Computed values

SrCu2O3 (Cmmm); HSE06, on the structure from r²SCAN+U+rVV10; electronic permittivity: 4.63
Ra2FePuO6 (Fm-3m); r²SCAN+U; field gradient Vzz (Ra): -0.30 ×10²¹ V/m²; field gradient's asymmetry (Ra): 0.00; field gradient Vzz (Fe): -0.022 ×10²¹ V/m²; field gradient's asymmetry (Fe): 0.00; field gradient Vzz (O): 5.56 ×10²¹ V/m²; field gradient's asymmetry (O): 0.06
VFeCoIr (Pmmm); DFT-r2SCAN; sizes of spin moments (with spin-orbit coupling, V): 1.39 μB; sizes of spin moments (with spin-orbit coupling, Fe): 2.74 μB; sizes of spin moments (with spin-orbit coupling, Co): 1.51 μB; sizes of spin moments (with spin-orbit coupling, Ir): 0.27 μB; net spin moment (with spin-orbit coupling): 2.73 μB per formula unit
zinc beryllium selenide (ZnBeSe2) (#115); DFT-r2SCAN; mean phonon frequency (Zn): 156 cm-1; mean phonon frequency (Be): 435 cm-1; mean phonon frequency (Se): 166 cm-1
okayamalite (Ca2SiB2O7), missing B atom, under the most favorable growth conditions for the defect; r²SCAN with HSE06 band edges (remark: further charges may be stable); formation energy with Fermi level at valence band top (charge +3): 2.37 eV; formation energy with Fermi level at valence band top (charge +2): 2.26 eV; formation energy with Fermi level at valence band top (charge +1): 2.44 eV; formation energy with Fermi level at valence band top (charge 0): 4.09 eV; formation energy with Fermi level at valence band top (charge -1): 6.17 eV; formation energy with Fermi level at valence band top (charge -2): 9.40 eV
film of AgInTe2(001) on SnF4(001); r²SCAN+rVV10 with HSE06 band edges; valence offset (film less substrate): 5.39 eV; conduction offset (film less substrate): 0.64 eV
Co2FeGa (Fm-3m), Fe and Ga on each other's sites, charge: 0; DFT-r2SCAN; energy to exchange two nearby atoms: 0.58 eV
copper beryllium gallium selenide (CuBeGaSe3) (#9); DFT-r2SCAN; net moment: 0.0 μB per atom
niobium titanium carbide (NbTi5C6) (#164); DFT-HSE06; elastic constant C33: 555.6 GPa; elastic constant C44: 213.6 GPa; Poisson's ratio (Hill average): 0.202; longitudinal speed of sound in a polycrystal: 10.16 km/s; transverse speed of sound in a polycrystal: 6.207 km/s; elastic Debye temperature: 942.0 K
yttrium platinum tin silicide (Y2Pt4SnSi3) (#115); DFT-r2SCAN; shear modulus: 33.2 GPa; Young's modulus: 92.7 GPa; Poisson ratio: 0.40; density: 10.6 g/cm³; hydrostatic bulk modulus: 144 GPa; universal anisotropy index: 2.0
Y4RhSe3 (Cmmm); DFT-r2SCAN; energy above hull: 33 meV/atom; cohesive energy: 5.41 eV/atom; density: 5.94 g/cm³
La2AgCu3 intermetallic (#25); DFT-PBEsol; bulk modulus: 73 GPa
KAlSe2 (I4/mcm), -1.2% biaxial strain in the (001) plane; revTPSS; mean electron mass: 0.23 electron masses
silver titanium fluoride (Ag3TiF7) (#160); DFT-r2SCAN; energy above hull: 31 meV/atom; cohesive energy: 4.08 eV/atom; density: 5.76 g/cm³
iron gallium selenide (FeGa2Se4) (#111); DFT-r2SCAN; highest phonon frequency: 290 cm-1; highest longitudinal phonon frequency at gamma: 289 cm-1; mean phonon frequency: 161 cm-1; Debye temperature of the mean phonon frequency: 309 K; widest phonon gap: 14 cm-1; zero point energy: 29.9 meV/atom
BaIr3Zn2 (P6/mmm); DFT-r2SCAN; site moments (Ir): 0.26 μB
α-Po(311) surface, t_film = 7.0 Å; DFT-r2SCAN; calculated band gap: 0.0 eV [experiment: bulk Po (Pm-3m): band gap 0 eV (metallic, no gap)]
Cd2Zn3O5 (R3m); DFT-PBEsol; lowest optical phonon at the zone centre (negative if imaginary): 27.67 cm⁻¹; mean lattice thermal conductivity at 300 K: 6.506 W/(m K); lattice thermal conductivity across the c axis at 300 K: 8.364 W/(m K); mean lattice thermal conductivity at 300 K with a single isotope of each element: 6.742 W/(m K)
barium copper antimonide (BaCuSb) (#194); r²SCAN with spin–orbit coupling (remark: The undoped crystal's own electrons and holes change the coefficient by 10 μV/K or more up to 10²⁰ per cm³ at 300 K, up to 10²⁰ at 600 K and up to 10²⁰ at 900 K, and the second set's often at heavier doping and lower temperature too. Those values, of which some even have their sign reversed, hang on the overlap, and on giving electrons and holes the same relaxation time. r2SCAN can close a real gap. HSE06 gives these bands no gap); undoped conductivity over relaxation time (300 K): 11 ×10¹⁸ per Ω m s; undoped conductivity over relaxation time (600 K): 14 ×10¹⁸ per Ω m s; undoped conductivity over relaxation time (900 K): 18 ×10¹⁸ per Ω m s
aluminum chromium oxide (Al3CrO6) (#7); r²SCAN+U; mean spins with what they induce (Cr): 3 μB
Pnma SrHfO3(001) on Fd-3m CoCr2O4(110), fit 2; r²SCAN+rVV10; work of separation: 2.89 J/m²; shortest distance across: 1.94 Å; interface dipole: -1.27 eV
InGa2AlN2P2 (#6); DFT-r2SCAN; volume: 16 Å³ per atom
YPtSb (F-43m), Se on Sb's site, in the growth that favours it most; r²SCAN with HSE06 band edges (remark: further charges may be stable); formation energy with Fermi level at valence band top (charge +1): 1.25 eV; formation energy with Fermi level at valence band top (charge 0): 2.04 eV
PrZnSbO(102) surface (#129); r²SCAN+rVV10 (remark: 4f levels left out); surface ionization energy: 3.6 eV
Zr8Rh3Cu intermetallic (#123); DFT-r2SCAN; mean Bader basin volume (Zr): 17.3 Å³; mean Bader basin volume (Rh): 23.1 Å³; mean Bader basin volume (Cu): 20.1 Å³
monoclinic CaFeO3; r²SCAN+U; elastic constant (C11): 281 GPa; elastic constant (C12): 122 GPa; elastic constant (C13): 120 GPa; elastic constant (C22): 267 GPa; elastic constant (C23): 108 GPa; elastic constant (C33): 298 GPa
cesium magnesium tin chloride (Cs3MgSn2Cl9) (#164); r²SCAN+rVV10; electron mass (in the ab plane): 0.40 m_e; electron mass (along c): 1.0 m_e
amorphous C89H11 at 3.221 g/cm³; r²SCAN+rVV10 (remark: a learned potential made the glass; the glass is under strong stress; this method failed its lab check; its conductivities tend to be low); Allen-Feldman thermal conductivity (100 K): 0.482 W/(m K); Allen-Feldman thermal conductivity (150 K): 0.972 W/(m K); Allen-Feldman thermal conductivity (200 K): 1.49 W/(m K); Allen-Feldman thermal conductivity (250 K): 1.97 W/(m K); Allen-Feldman thermal conductivity (400 K): 3.05 W/(m K); Allen-Feldman thermal conductivity (500 K): 3.50 W/(m K)
CsThSe2F (#11); r²SCAN+rVV10; energy above hull: 27 meV/atom; cohesive energy: 5.20 eV/atom; density: 5.41 g/cm³; formation energy with spin-orbit coupling: -2.517 eV/atom
titanium tantalum gallium carbide (Ti4Ta2Ga3C3) (#15); DFT-r2SCAN; states at the Fermi level per eV per atom of its element (Ti 3d): 0.64; states at the Fermi level per eV per atom of its element (Ta 5d): 0.51; states at the Fermi level per eV per atom of its element (Ga 4s): 0.013; states at the Fermi level per eV per atom of its element (Ga 4p): 0.12; states at the Fermi level per eV per atom of its element (C 2p): 0.023
CsCaP3O9 (Pnma); DFT-r2SCAN; shear modulus: 21.0 GPa; Young's modulus: 52.7 GPa; Poisson ratio: 0.25; density: 2.83 g/cm³; hydrostatic bulk modulus: 32.3 GPa; universal anisotropy index: 1.4
OsSbSe (#14); DFT-r2SCAN; vibrational free energy (50 K): 33 meV/atom; vibrational free energy (100 K): 30 meV/atom; vibrational free energy (200 K): 13 meV/atom; vibrational free energy (298 K): -14 meV/atom; vibrational free energy (600 K): -141 meV/atom; vibrational free energy (1000 K): -368 meV/atom